At the r2SCAN level, Cu3Ge2Ir4 [P-3m1] shows a density of states within about 0.2 eV of the Fermi level of 0.498 states/eV per atom.

According to the study of doping limits (r²SCAN, against HSE06's band edges), Mg3S2Se [Cc] has a n-type doping limit below the conduction-band bottom of -0.659 eV and a p-type doping limit above the valence-band top of 0.47 eV.

According to r²SCAN+U, Fe2GeO5 [Pbam] has a volume of 12 Å³/atom.

At the r²SCAN+rVV10 with HSE06 band edges level, a missing Sr atom (V_Sr) in P8Sr5 [C2/m] (Wyckoff position 2a at (0, 0, 0), chemical potentials most favourable to the defect) shows a formation energy with Fermi level in mid gap of 2.18 eV.

At the HSE06 level, β-Sr2SiO4 [P21/c] shows a theoretical band gap of 6.3 eV.

According to r2SCAN, Sc5As4S [I4/m] has a mean interband ε2 from 800 to 2500 nm of 4.0.

According to r²SCAN+rVV10 with HSE06 band edges, the Sr3P4(110) [Fdd2]/MgS(100) [Fm-3m] interface has a valence offset (film less substrate) of 1.91 eV and a conduction offset (film less substrate) of -0.43 eV.

According to r2SCAN, CrGeIrMn [F-43m] has a wavelength (dip in reflectance) of 420 nm and a reflectance (dip in reflectance) of 45 %.

At the r2SCAN level, Fe5Ta4Zn [P4/mmm] shows a field gradient Vzz (Zn) of -1.72 ×10²¹ V/m², a field gradient's asymmetry (Zn) of 0.00, a quadrupole coupling size (Zn) of 5.08 MHz and a highest NQR line (Zn) of 1.52 MHz.

At the r²SCANh level, Ba8PbSn7O16 [P1] shows a theoretical band gap with spin-orbit coupling of 2.33 eV, a density of 6.28 g/cm³ and an energy above competing phases of 117 meV/atom.

At the r2SCAN level, Ge4Ir2Th3 [C2/m] shows an interband ε2 (0.5 eV) of 45, an interband ε2 (0.75 eV) of 43, an interband ε2 (1 eV) of 36, an interband ε2 (1.25 eV) of 23, an interband ε2 (1.5 eV) of 20 and an interband ε2 (2 eV) of 17.

According to r²SCAN+rVV10, Cl11Hg5Rb [C2/m] has an electrons per atom (filled shells, Rb 4p) of 6.0, a band centre from the valence band top (filled shells, Rb 4p) of -8.63 eV, an electrons per atom (filled shells, Hg 5d) of 9.9, a band centre from the valence band top (filled shells, Hg 5d) of -5.30 eV, an electrons per atom (filled shells, Cl 3p) of 5.6 and a band centre from the valence band top (filled shells, Cl 3p) of -1.56 eV.

According to r²SCAN+U, MgO18Sr6W4 [P1] has an electron mass (at 16° from c) of 11 m_e and an electron mass (at 21° from the normal to the bc plane) of 20 m_e.

At the r2SCAN level, Cr3MnTi2 [R-3m] shows an electrons per atom (filled shells, Ti 3d) of 2.8, a band centre from the Fermi level (filled shells, Ti 3d) of -1.64 eV, an electrons per atom (filled shells, Cr 3d) of 5.3, a band centre from the Fermi level (filled shells, Cr 3d) of -1.97 eV, an electrons per atom (filled shells, Mn 3d) of 5.8 and a band centre from the Fermi level (filled shells, Mn 3d) of -2.28 eV.

According to PBEsol, Br3ClCs2I2Sn [Fmm2] (remark: doubtful) has a mean electronic relative permittivity of 4.008 and a long-wavelength refractive index (mean over directions) of 2.002.

At the HSE06 level, vacancy-mediated Cl diffusion on the Se sublattice in zinc-blende ZnSe [F-43m] (charge state +1) shows a migration barrier (in all three dimensions) of 2.29 eV.

At the PBEsol level, CHf2NZr2 [Cmmm] shows a volume of 16 Å³/atom.

According to r2SCAN, Co9Sc2Ta [R-3m] has a mean Bader charge (Sc) of 1.50 e, a mean Bader charge (Ta) of 1.18 e and a mean Bader charge (Co) of -0.46 e.

According to r2SCAN, La2RhSe [P4/mmm] has a density of 6.956 g/cm³, a mean distance to the nearest neighbour of 3.006 Å, a lattice constant a of 4.272 Å, a lattice constant c of 6.012 Å and a mean distance from the Rh site to its 6 nearest neighbours of 3.016 Å.

According to r²SCAN+rVV10, C26H30O10 [P-1] has a volume of 9 Å³/atom.

At the r²SCAN+rVV10 level, Nb2PtSe2S4 [C2/m] shows a unscreened plasma energy of free electrons of 2.31 eV, a least unscreened plasma energy over polarisations of 0.33 eV, a lowest plasmon of 21.67 eV, a sunlight absorbed by an opaque piece of 65 %, a daylight through a 10 nm film of 43 % and a width of hyperbolic range of 0.62 eV.

At the r2SCAN level, L12 Au3Pd [Pm-3m] shows a net moment of 0.0 μB/atom.

At the WC level, AuAsO4 [C2/c] (remark: doubtful: it relaxed to a cell whose proportions differ from the given one's by over 8%) shows an energy of formation of -0.7 eV/atom.

According to r²SCAN+rVV10, Ti3AlN(111) [Pm-3m]/Au(111) [Fm-3m] has a work of separation of 4.12 J/m², a shortest distance across of 2.69 Å and a contact potential of -0.53 eV.

At the PBE0 level, La-site Hf complexed with La-site Sr (Hf_La–Sr_La) in hexagonal lanthanum oxide shows a binding energy (positive if they attract) (Hf_La(+1) + Sr_La(0) → Hf_La–Sr_La(+1)) of 0.48 eV and a binding energy (positive if they attract) (Hf_La(+1) + Sr_La(-1) → Hf_La–Sr_La(0)) of 0.20 eV.

According to r²SCAN+rVV10 and r²SCAN, PdSeO3 [P21/m] has an electron Frohlich coupling of 1.52, an electron polaron binding of 92 meV, a hole Frohlich coupling of 1.44, a hole polaron binding of 88 meV and a hole polaron mass of 2.8 m_e.

According to r2SCAN, Hf6WZn5 [Cmmm] has an interband ε2 (0.5 eV) of 29, an interband ε2 (0.75 eV) of 19, an interband ε2 (1 eV) of 19, an interband ε2 (1.25 eV) of 24, an interband ε2 (1.5 eV) of 28 and an interband ε2 (2 eV) of 24.

According to r²SCAN+rVV10, Cl3CsPd [Ibam] has an energy above hull of 48 meV/atom, a cohesive energy of 3.22 eV/atom and a density of 3.86 g/cm³.

At the r²SCAN+rVV10 level, Ag2MgSe4Si [I-4] shows an energy of formation of -0.6 eV/atom.

At the r2SCAN level, AlPdZr [P63/mmc] shows a quadrupole coupling size (Pd) of 111 MHz, a highest NQR line (Pd) of 33.2 MHz, a field gradient Vzz (Al) of 2.55 ×10²¹ V/m², a field gradient's asymmetry (Al) of 0.00, a quadrupole coupling size (Al) of 9.05 MHz and a highest NQR line (Al) of 2.72 MHz.

According to HSE06, ordered Na1.5Li0.5NpN3 [C2/m] has a theoretical band gap of 2.1 eV.

At the r²SCAN+rVV10 level, Pd4SnTe5 [C2/m] shows an absorption of a small sphere in water (400 to 700 nm) of 19 μm²/μm³ and an absorption of a small sphere in water (700 to 1350 nm) of 4.8 μm²/μm³.